formula	symmetry	functional	remark	result
NiIn2	Fm-3m	HSE06	-	volume of the conventional unit cell (12 atoms) 234.3 Å³
Ti4NbCo3	P4/mmm	r2SCAN+rVV10	doubtful: the cells may be in different spin or electronic states, so their differences needn't come from the stated change	volume of the conventional unit cell (Z = 1) 114.2 Å³; volume per atom 14.28 Å³
Co2PtNi9	P-3m1	EAM (force field)	-	volume of the conventional unit cell (12 atoms) 132.8 Å³; volume per atom 11.07 Å³
In2PBi	I-42d	WC	-	volume of the conventional unit cell 503.7 Å³; number of atoms in the cell 16
Ta4Zn5	I4/mmm	r2SCAN	-	volume of the conventional unit cell 286.9 Å³; number of formula units Z 2
Fr2CuAgTiS4	C222	PBEsol	-	volume of the conventional unit cell (18 atoms) 467.9 Å³
Ti5Mo3	P4/mmm	PET-OMat-S (machine-learned potential)	-	volume of the conventional unit cell (8 atoms) 131.5 Å³; volume per atom 16.44 Å³
Ga3Te4	Fd-3m	LDA	-	volume of the conventional unit cell 1557 Å³; number of formula units Z 8